DFT results

With r²SCAN, we obtain for SrLaC$_{4}$ (P4/mmm) a total spin moment per formula unit of 0.00 μB.